Calculated properties

DFT (r2SCAN) run on orthorhombic MgMn₄P₂ (space group Cmmm, orthorhombic) finished: calculated band gap = 0.00 eV
hybrid DFT (HSE06) run on monoclinic CdN₆ (space group C2, monoclinic), at 5 GPa finished: calculated band gap = 2.71 eV
DFT (r2SCAN) run on CuZn2Ge (space group P63/mmc), on the lattice of IrZn2Ge finished: calculated band gap = 0.00 eV
hybrid DFT (HSE06) run on rhombohedral ordered Mg₀.₂Cd₀.₈S₀.₄Se₀.₆ (space group R3m, rhombohedral) finished: calculated band gap = 1.82 eV